First-principles data

Co$_5$Pt$_2$Fe$_7$ [P4/mmm, no. 123], P = 3 GPa by GGA-PBEsol → net magnetization 2.0 μB/atom
ScAuO [Pbam, no. 55] by r²SCAN+rVV10 → net magnetization 0.0 μB/atom
CaF2-type nickel disilicide by r²SCAN → net magnetization 0.0 μB/atom
CaLa$_4$Pb$_2$GeBi [C2/m, no. 12] by r²SCAN → net magnetization 0.0 μB/atom
TiVMn2 [Fm-3m] by r²SCAN → net magnetization 0.2 μB/atom
LiSi2P3 [Cmc21] by r²SCAN+rVV10 → net magnetization 0.0 μB/atom
CoRh$_2$As [I4/mmm, no. 139], at the lattice parameters of Rh$_2$CoSb by GGA-PBEsol → net magnetization 0.6 μB/atom
CrP4 [C2/c] by optB88-vdW → net magnetization 0.0 μB/atom
FeRhCoSi [F-43m], +2% uniaxial strain along [001] by r²SCAN → net magnetization 1.4 μB/atom
RhLiF$_6$ [R-3, no. 148] by r²SCAN → net magnetization 0.0 μB/atom
Ra2GdNbO6 [Fm-3m] by r²SCAN → net magnetization 0.7 μB/atom
BaTi2O5 [C2] by r²SCAN → net magnetization 0.0 μB/atom
Y2ScNi2Bi5 [I-4m2] by r²SCAN+rVV10 → net magnetization 0.0 μB/atom
Nb$_2$FeCa$_3$O$_9$ [P-3m1, no. 164] by sX-LDA → net magnetization 0.3 μB/atom
ordered CuIn$_{0.5}$Ga$_{0.5}$O$_2$ [P-3m1, no. 164] by HSE → net magnetization 0.0 μB/atom
ordered GaAs$_{0.8}$P$_{0.2}$ [I-4, no. 82] by r²SCAN+rVV10 → net magnetization 0.0 μB/atom